Computed values

compound & space group & functional & result \\
\hline
CsSm₂CuSe₄ & No. 63 & HSE06 & frequency of the highest optical mode at Γ calculated with the HSE06 hybrid functional, neglecting LO–TO splitting 199 cm⁻¹; HSE06 Raman efficiency of the most intense line above 50 cm⁻¹ 213.3 10⁻⁹ per cm and steradian; HSE06 Raman efficiency summed over all non-longitudinal modes above 50 cm⁻¹ 1301.6 10⁻⁹ per cm and steradian; fraction of the total integrated Raman intensity in the strongest peak (HSE06) 16 % \\
SrLaEuNbO₆ & No. 2 & HSE06 & frequency of the highest optical mode at Γ calculated with the HSE06 hybrid functional, neglecting LO–TO splitting 755 cm⁻¹; band strength A of the most intense infrared absorption with the HSE06 hybrid functional 1401 km/mol per formula unit; volume-normalised total infrared band strength at the HSE06 level 84.62 km/mol per Å³; HSE06 intensity of the strongest IR band as a share of the total IR intensity 11 % \\